Calculated properties

- trigonal HfS2(0001) with a trigonal PdTe2(0001) overlayer: r2SCAN+rVV10 shortest interfacial contact distance 3.41 Å, potential step due to the interface dipole -0.40 eV
- rhombohedral GeTe(11-20) with a monoclinic Cu6Sn5(001) overlayer: r2SCAN+rVV10 shortest interfacial contact distance 2.46 Å
- cubic La2O3(110) with a cubic Pd(110) overlayer, fit 2: r2SCAN+rVV10 shortest interfacial contact distance 2.05 Å, potential step due to the interface dipole 2.29 eV
- Im-3m Mo(111) on P63/mmc WSe2(0001): r2SCAN+rVV10 shortest interfacial contact distance 2.56 Å, potential step due to the interface dipole -0.22 eV
- rhombohedral Bi2Te3(0001) with an orthorhombic AuSn4(001) overlayer: r2SCAN+rVV10 shortest interfacial contact distance 3.11 Å
- hexagonal CaTa4O11(10-12) with an orthorhombic Ga(111) overlayer: r2SCAN+rVV10 shortest interfacial contact distance 1.92 Å
- cubic C(111) with a hexagonal Ti2InN(0001) overlayer: r2SCAN+rVV10 shortest interfacial contact distance 2.07 Å
- rhombohedral Bi2Te3(0001) with a cubic Ni(111) overlayer: r2SCAN+rVV10 shortest interfacial contact distance 2.56 Å
- R-3m B(10-11) on P-3m1 SnSe2(0001): r2SCAN+rVV10 shortest interfacial contact distance 2.02 Å
- cubic ZnS(100) with a cubic TiIr3(100) overlayer, fit 2: r2SCAN+rVV10 shortest interfacial contact distance 2.36 Å, potential step due to the interface dipole -1.38 eV
- tetragonal InGaSb2(100) [zincblende (110)] with a hexagonal Pd2Si(10-10) overlayer: r2SCAN+rVV10 shortest interfacial contact distance 2.61 Å, potential step due to the interface dipole 0.687 eV
- tetragonal HfSiO4(100) with a trigonal Ag2F(01-11) overlayer: r2SCAN+rVV10 shortest interfacial contact distance 2.04 Å, potential step due to the interface dipole -0.733 eV
- Fm-3m Cu(111) on Pnma SnSe(100): r2SCAN+rVV10 shortest interfacial contact distance 2.54 Å, potential step due to the interface dipole 0.784 eV
- tetragonal Ca4As2O(001) with a cubic Pt(100) overlayer: r2SCAN+rVV10 shortest interfacial contact distance 2.52 Å, potential step due to the interface dipole 3.21 eV
- Fm-3m ZrN(100) on I-42d CuAlS2(101): r2SCAN+rVV10 shortest interfacial contact distance 2.52 Å, potential step due to the interface dipole -3.25 eV
- 4H SiC(11-20) with an orthorhombic NiGe(001) overlayer: r2SCAN+rVV10 shortest interfacial contact distance 1.99 Å, potential step due to the interface dipole -0.118 eV
- Fm-3m TiC(100) on C2/m In2Si2O7(110): r2SCAN+rVV10 shortest interfacial contact distance 2.04 Å, potential step due to the interface dipole -0.79 eV
- Fm-3m Pt(100) on P4/nmm SnO(001): r2SCAN+rVV10 shortest interfacial contact distance 2.76 Å, potential step due to the interface dipole 1.55 eV
- cubic La2Zr2O7(110) with a cubic Cu3TaS4(110) overlayer: r2SCAN+rVV10 shortest interfacial contact distance 1.91 Å
- tetragonal ZnSnSb2(100) with a tetragonal MnAl(001) overlayer: r2SCAN+rVV10 shortest interfacial contact distance 2.56 Å, potential step due to the interface dipole -0.84 eV
- cubic CuCl(110) with a trigonal Sb2Te(0001) overlayer: r2SCAN+rVV10 shortest interfacial contact distance 2.48 Å, potential step due to the interface dipole -0.50 eV
- rhombohedral Bi2Te2S(0001) with a cubic HoHg(110) overlayer: r2SCAN+rVV10 shortest interfacial contact distance 2.80 Å
- rhombohedral RbTbS2(10-14) with a cubic Al(110) overlayer, fit 2: r2SCAN+rVV10 shortest interfacial contact distance 2.37 Å, potential step due to the interface dipole 1.49 eV
- cubic BaZrO3(100) with a cubic V(100) overlayer: r2SCAN+rVV10 shortest interfacial contact distance 2.00 Å, potential step due to the interface dipole 1.00 eV
- Cmcm NiB(010) on P-3m1 Ba5Nb4O15(0001): r2SCAN+rVV10 shortest interfacial contact distance 2.86 Å, potential step due to the interface dipole 1.34 eV
- monoclinic Pb2O3(10-1) with a cubic Cs(100) overlayer: r2SCAN+rVV10 shortest interfacial contact distance 2.69 Å, potential step due to the interface dipole -2.75 eV
- cubic GeTe(111) with an orthorhombic PtSi(101) overlayer: r2SCAN+rVV10 shortest interfacial contact distance 2.40 Å, potential step due to the interface dipole 0.587 eV
- cubic Ca4Al6O13(100) with a hexagonal TiB2(10-12) overlayer: r2SCAN+rVV10 shortest interfacial contact distance 2.07 Å, potential step due to the interface dipole 2.33 eV
- C2/m TaAs2(10-1) on P212121 Ag2SiO3(001): r2SCAN+rVV10 shortest interfacial contact distance 1.98 Å, potential step due to the interface dipole 0.94 eV
- SiC(110) (F-43m) with an orthorhombic Cu2SnTe3(010) overlayer: r2SCAN+rVV10 shortest interfacial contact distance 1.93 Å, potential step due to the interface dipole 0.10 eV
- orthorhombic FeAs2(101) with a cubic MgAl2O4(100) overlayer: r2SCAN+rVV10 shortest interfacial contact distance 1.97 Å
- cubic MgO(100) with a hexagonal C(0001) overlayer, fit 2: r2SCAN+rVV10 shortest interfacial contact distance 3.15 Å, potential step due to the interface dipole -0.190 eV